First-principles data

| formula | symmetry | system | theory | remark | result |
|---|---|---|---|---|---|
| Ti3VC2P2 | No. 156 | neutral Vac_{C} center (next to 6 Ti), 32-atom simulation cell | r²SCAN+D3(BJ) | - | density of states within about 0.4 eV of the Fermi energy 0.438 states/eV per atom |
| CsCl-type cobalt monosilicide | - | - | LDA | - | density of states within about 0.4 eV of the Fermi energy 0.844 states/eV per atom; spin polarization P close to the Fermi level -10.38 %; maximum site-projected spin moment 0.222 μ_B |
| Pt3STe4Se | No. 146 | - | r²SCAN+D3(BJ) | - | density of states within about 0.4 eV of the Fermi energy 0.317 states/eV per atom; maximum phonon frequency at Γ (simulation cell) 250.7 1/cm; ΔH_mix relative to Pt3SSe5 (R3) and Pt3STe5 (R3) 8.303 meV per atom |
| Zr3NbSe8 | No. 187 | - | GFN1-xTB (tight binding) | doubtful: it relaxed to a cell whose proportions differ from the given one's by over 8% | density of states within about 0.4 eV of the Fermi energy 0.996 states/eV per atom |
| Ge6Si5C3 | No. 8 | - | PBEsol | - | density of states within about 0.4 eV of the Fermi energy 0.093 states/eV per atom |
| hexagonal zirconium(II) oxide | No. 189 | Zn_{Zr} center (6-fold site), substitution level 1/18 | HSEsol | - | density of states within about 0.4 eV of the Fermi energy 0.181 states/eV per atom |
| La2PBr2 | No. 12 | - | HISS | - | density of states within about 0.4 eV of the Fermi energy 0.257 states/eV per atom |
| Gd6BiO12 | R-3 | - | optPBE-vdW | - | density of states within about 0.4 eV of the Fermi energy 0.283 states/eV per atom; spin polarization P close to the Fermi level 92.69 %; maximum site-projected spin moment 6.728 μ_B |
| Nb2Pt | No. 12 | - | optPBE-vdW | - | density of states within about 0.4 eV of the Fermi energy 0.797 states/eV per atom |
| CaY2TiP4 | No. 10 | - | HSE06 | - | density of states within about 0.4 eV of the Fermi energy 0.118 states/eV per atom |
| Fe4PdNi5 | No. 47 | - | PBEsol | - | density of states within about 0.4 eV of the Fermi energy 0.882 states/eV per atom; spin polarization P close to the Fermi level -37.91 %; polycrystalline shear modulus in the Voigt-Reuss-Hill approximation 93.30 GPa; E_Hill 244.1 GPa; maximum site-projected spin moment 2.761 μ_B; Poisson's ratio ν_H in the Hill approximation 0.308 |
| HfTi4Se10 | No. 164 | - | r²SCAN+D3(BJ) | - | density of states within about 0.4 eV of the Fermi energy 0.268 states/eV per atom |